With r²SCAN, we obtain for La$_2$Ir$_4$InGe$_3$ in P-4m2 (remark: metallic, and in good metals electrons carry most of the heat) a bulk over shear modulus of 3.35, a longitudinal sound speed of 4.26 km/s, a transverse sound speed of 1.97 km/s, a mean sound speed of 2.22 km/s, a Debye temperature of 246 K and a minimum lattice thermal conductivity of 0.63 W/(m K).
Calculations on Ag2CuAsS4 in Ama2 with MACE-MPA-0 (machine-learned potential) yield a formation energy of -0.04 eV per atom.